Computed values

InGa3PSb3 in Pmm2 was studied in DFT-HSE06, where its unit cell volume equals 224.1 Å³ and its number of formula units Z equals 1.

BaAu2SnSe4 in C2221 was studied in r2SCAN+rVV10, where its unit cell volume (Z = 4) equals 900.8 Å³ and its volume per atom equals 28.15 Å³.

Within DFT-r2SCAN, LiSrCaGe3 in #69 is found to have a unit cell volume of 1134 Å³ and a number of formula units Z of 8.

Within DFT-PBEsol, In4GaP4As in I-4m2 is found to have a unit cell volume of 495.9 Å³, a number of formula units Z of 2 and a volume per atom of 24.79 Å³.

C15H18O4S in #2 was studied in r2SCAN+rVV10, where its unit cell volume equals 658.2 Å³, its number of formula units Z equals 2 and its volume per atom equals 8.660 Å³.

CoPt2Al4 in R-3m was studied in DFT-PBEsol, where its unit cell volume (hexagonal axes, Z = 3) equals 304.6 Å³.

Within DFT-r2SCAN, Y4Au3Zn in P4/mmm is found to have a unit cell volume (Z = 1) of 183.3 Å³.

Within PBE+D3(BJ), BiSbTe3 in C2/m is found to have a unit cell volume (Z = 4) of 632.2 Å³.

Within PET-OMAD-S (machine-learned potential), Ga3AlAs4 in #121 is found to have a unit cell volume of 364.6 Å³ and a number of formula units Z of 2.

CuZn3O4 in #156 was studied in DFT-PBE, where its unit cell volume equals 98.05 Å³, its number of formula units Z equals 1 and its volume per atom equals 12.26 Å³.

VNbGe4 in C2/m was studied in optB88-vdW, where its unit cell volume (12 atoms) equals 193.3 Å³.

Cs2Ge5 in #194 was studied in DFT-r2SCAN, where its unit cell volume equals 541.9 Å³ and its number of formula units Z equals 2.

Within PET-OMAD-S+D3(BJ) (machine-learned potential), zinc-blende ZnSe in #216 is found to have a unit cell volume of 173.3 Å³ and a number of formula units Z of 4.

WCu in #129 was studied in PET-MAD-S 1.6 (machine-learned potential), where its unit cell volume (Z = 2) equals 56.43 Å³.

Mg5Se2Te3 in #119 was studied in PET-OMAD-S (machine-learned potential), where its unit cell volume equals 605.3 Å³, its number of formula units Z equals 2 and its volume per atom equals 30.27 Å³.

VPd2Au2 in #139 was studied in PET-OMat-S (machine-learned potential), where its unit cell volume equals 159.4 Å³, its number of formula units Z equals 2 and its volume per atom equals 15.94 Å³.

V5P2N in #55 was studied in DFT-r2SCAN, where its unit cell volume (Z = 2) equals 182.9 Å³.

Within r2SCAN+rVV10, Np(IO3)4 in #86 is found to have a unit cell volume (Z = 2) of 505.6 Å³ and a volume per atom of 14.87 Å³.

Cd4BeSe5 in #82 was studied in DFT-r2SCAN, where its unit cell volume (Z = 2) equals 519.6 Å³.

AgCu5Al2 in R-3m was studied in EAM (force field), where its unit cell volume (hexagonal axes) equals 332.1 Å³ and its number of atoms in the cell equals 24.

Within r2SCAN+D3(BJ)-ATM, C8H7BrS2 in #2 is found to have a unit cell volume (36 atoms) of 437.3 Å³.

Within DFT-r2SCAN, HfZr4In in #10 is found to have a unit cell volume (6 atoms) of 135.6 Å³.

Au2Cl3 in #167 was studied in SevenNet-l3i5 (machine-learned potential), where its unit cell volume (hexagonal axes) equals 704.3 Å³ and its number of atoms in the cell equals 30.

PbCl2-type ThS2 in Pnma was studied in DFT-HSE06, where its unit cell volume (Z = 4) equals 267.6 Å³.

Within rVV10, Ca2Al2Se5 in #164 is found to have a unit cell volume (9 atoms) of 240.0 Å³ and a volume per atom of 26.67 Å³.

alpha-Ta2C in P-3m1 was studied in rev-vdW-DF2, where its unit cell volume equals 41.24 Å³ and its number of atoms in the cell equals 3.

Co2FeS4 in Fd-3m was studied in DFT-r2SCAN, where its unit cell volume (Z = 8) equals 863.5 Å³.

Within r2SCAN+rVV10, C6At6 in #14 is found to have a unit cell volume of 633.1 Å³ and a number of formula units Z of 2.

W3ReS8 in #25 was studied in PBE+D3(BJ), where its unit cell volume equals 207.8 Å³ and its number of formula units Z equals 1.

Within DFT-r2SCAN, Nb2Cr3Ru in P63/mmc is found to have a unit cell volume of 174.2 Å³ and a number of atoms in the cell of 12.

Within DFT-r2SCAN, Ti3AlC in Pm-3m is found to have a unit cell volume of 72.35 Å³ and a number of formula units Z of 1.

Within DFT-r2SCAN, MgNiZnAl in #216 is found to have a unit cell volume (16 atoms) of 222.7 Å³.